Simulation summary

LiLa2CoO6 [R-3] was studied in r2SCAN, where its bulk modulus equals 133 GPa.
monoclinic Nb₃Rb₂Cl₉ [C2/m, #12] was studied in r2SCAN+rVV10, where its bulk modulus equals 16 GPa.
hexagonal Fe₂CaBa₃O₉ [P6₃/mmc, #194] was studied in r2SCAN+U, where its bulk modulus equals 111 GPa.
monoclinic Sc₂LuRb₃Po₆ [C2/m, #12] was studied in HSE06, where its bulk modulus equals 27 GPa.
Within PBEsol, monoclinic In₅N₃As₂ [C2, #5] is found to have a bulk modulus of 92 GPa.
trigonal Ga₃CoLu₂ [P3̄m1, #164] was studied in r2SCAN, where its bulk modulus equals 96 GPa.
tetragonal ZnPt₅ [P4/mmm, #123] was studied in vdW-DF-cx, where its bulk modulus equals 245 GPa.
rhombohedral Sc₂SbS [R3m, #160] was studied in r2SCAN, where its bulk modulus equals 81 GPa.
Within r2SCAN, monoclinic lanthanum oxyorthosilicate (La₂SiO₅) [P2₁/c, #14] is found to have a bulk modulus of 101 GPa.
rhombohedral In₃La₄ [R3̄, #148] was studied in PBEsol, where its bulk modulus equals 50 GPa.
Within MACE-MPA-0 (machine-learned potential), LaLu2Ni4Zn2 [C2/m] is found to have a bulk modulus of 85 GPa.
Within PBEsol, FrNa2TaO4 [I-42m] is found to have a bulk modulus of 40 GPa.